Simulation summary

orthorhombic PdTa3 (Cmmm, No. 65), at p = 8 GPa
functional: r²SCAN
maximum first-shell Ta–neighbour separation r_max: 3.422 Å
volumetric change: -3.533 %

monoclinic Ru5Nb4Ta (P2/m, No. 10), at p = 7.5 GPa
functional: r²SCAN
maximum first-shell Ta–neighbour separation r_max: 2.641 Å
volumetric change: -2.791 %